Calculations on MgCu2I4 (No. 121) with PBEsol+D3(BJ) yield a unit-cell volume (Z = 2) of 415.8 Å³.
Calculations on SnGe11 (No. 21) with GFN1-xTB (tight binding) yield a unit-cell volume (Z = 2) of 597.1 Å³ and a volume per atom of 24.88 Å³.
With GGA-PBE, we obtain for rock salt MoC a unit-cell volume of 83.08 Å³, a number of formula units Z of 4 and a volume per atom of 10.38 Å³.
With HSE, we obtain for Cu6BiSn (P-6m2) a unit-cell volume (8 atoms) of 122.3 Å³.
Calculations on C5H4 (I-42m) with r2SCAN+rVV10 yield a unit-cell volume (90 atoms) of 546.3 Å³ and a volume per atom of 6.070 Å³.
With SevenNet-l3i5 (machine-learned potential), we obtain for Sr2TiRuO6 (No. 127) a unit-cell volume (Z = 2) of 246.8 Å³.
Calculations on WMo6 (C2/m) with PET-OMAD-S (machine-learned potential) yield a unit-cell volume of 215.5 Å³ and a number of atoms in the cell of 14.
With r²SCAN, we obtain for AgCuO2 (No. 14) a unit-cell volume (Z = 2) of 92.56 Å³.
With MACE-MPA-0 (machine-learned potential), we obtain for RbSiH2 (No. 5) a unit-cell volume (16 atoms) of 363.1 Å³ and a volume per atom of 22.70 Å³.
With r2SCAN+rVV10, we obtain for Ta7Mo2Pb (No. 129) a unit-cell volume (Z = 2) of 370.2 Å³.
With AM05, we obtain for ScAg (No. 63) a unit-cell volume (Z = 4) of 158.8 Å³.
With GGA-PBEsol, we obtain for Ba2ZnWO6 (No. 225) a unit-cell volume (Z = 4) of 529.3 Å³ and a volume per atom of 13.23 Å³.